Calculated properties

Q: What does DFT (PBEsol) give for tetragonal CuRh (P4/mmm)?
A: The average linear CTE at 300 K is 10.68 ppm/°C, the average Grüneisen parameter at 300 K is 2.165, the heat capacity at constant pressure (300 K) is 50.24 J/(mol K) and the S_298.15 is 66.66 J/(mol K).